Compound, Symmetry, Functional, Remark, Result
CoGd7I12, P1, r²SCAN+rVV10, -, total magnetic moment 21.01 μB per formula unit
α-CeC2, -, RPBE, -, magnetic moment 0.00 μB/formula unit
Li5Fe3O8, C222, r²SCAN+U, the magnetic order is undecided, net magnetic moment 3.00 μB/formula unit
Cd2VO4, P4322, DFT (r2SCAN), another spin order may be lower, total magnetic moment 1.00 μB per formula unit
LaYO2CN2, P2_1/m, r²SCAN+rVV10, -, magnetic moment 0.00 μB per formula unit
In8AlAs9, I-4m2, r²SCAN+rVV10, -, total magnetic moment per formula unit 0.00 μB
Ba2CePaSb4, P2/m, r²SCAN+rVV10, -, magnetic moment 0.00 μB per formula unit
monoclinic Li3InCl6, C2/m, DFT (r2SCAN), -, net moment per formula unit 0.00 μB
RuTiYO6, Pmn2_1, DFT (r2SCAN), -, magnetic moment 0.00 μB/formula unit
Li6BN3, R-3m, hybrid DFT (HSE06), -, total magnetic moment 0.00 μB per formula unit
Rh2ThB2C, I4/mmm, DFT (r2SCAN), -, net magnetic moment 0.00 μB/formula unit
PtAc2LiO6, P2_1/c, DFT (r2SCAN), -, magnetic moment 1.0 μB per formula unit
Rh8NiLa3, R-3m, DFT (r2SCAN), -, total magnetic moment 0.00 μB per formula unit
In2TeS4, P4_2/mcm, DFT (r2SCAN), -, magnetic moment 0.00 μB per formula unit
Al2Mn2Si, P-3m1, hybrid DFT (HSE06), another spin order may be lower, magnetic moment 6.62 μB per formula unit
In2IrMg, Cmcm, DFT (r2SCAN), -, net magnetic moment 0.00 μB/formula unit
YScPd4SnGe, P4/mmm, DFT (r2SCAN), -, magnetic moment 0.00 μB per formula unit
ZrGaBa2O5F, P4mm, hybrid DFT (HSE06), -, net moment per formula unit 0.00 μB
TlKO2, R-3m, hybrid DFT (HSE06), -, net moment 0.00 μB/formula unit
HgGe2Bi2, P-1, r²SCAN+rVV10, -, total spin moment 0.00 μB/formula unit
CuSbTeS, Pnma, vdW-DF3-opt2, -, magnetic moment per formula unit 0.00 μB
CoBa2N2, C2/m, HISS, other calculations of this phase find no net moment, total magnetic moment per formula unit 2.0 μB
Ta3O6N, Cm, r²SCAN+rVV10, -, magnetic moment per formula unit 0.00 μB
Fe7Ti2, Fmmm, DFT (r2SCAN), doubtful; another spin order may be lower, magnetic moment 13.69 μB per formula unit
Ba4Mn3O9, Imm2, r²SCAN+U, -, net moment 0.00 μB/formula unit
NiPt2Fe, P4/mmm, DFT (PBEsol), not the ground state, magnetic moment 4.63 μB per formula unit
SiO2, I-42d, r²SCAN+rVV10, -, total magnetic moment 0.00 μB per formula unit
LaPrCl6, P-6, DFT (PBEsol), other calculations of this phase find no net moment, total magnetic moment 2.0 μB per formula unit
Pd8Se, I4/mmm, DFT (r2SCAN), -, net magnetic moment 0.00 μB per formula unit
K3LiCr2Cl9, P-3m1, r²SCAN+U, -, magnetic moment 7.00 μB per formula unit
GaRh3, I4/mmm, DFT (r2SCAN), -, net moment m per formula unit 0.00 μB
PbNi2Gd3, Cmcm, DFT (r2SCAN), -, net magnetic moment 22.71 μB/formula unit